Simulation summary

monoclinic gallium(III) oxide, complex formed by interstitial O and interstitial O / HSE06 / metastable (2+/+) double donor level above the valence band: 1.34 eV / metastable (2+/+) double donor level below the conduction band: 2.84 eV / metastable (+/0) donor level above the valence band: 1.33 eV / metastable (+/0) donor level below the conduction band: 2.85 eV / metastable (0/−) acceptor level above the valence band: 3.23 eV / metastable (0/−) acceptor level below the conduction band: 0.95 eV
disilicon dinitride oxide (Cmc2_1), complex formed by an O-on-N antisite and an O-on-N antisite / HSE06 / metastable (2+/+) double donor level above the valence band: 3.59 eV / metastable (2+/+) double donor level below the conduction band: 3.02 eV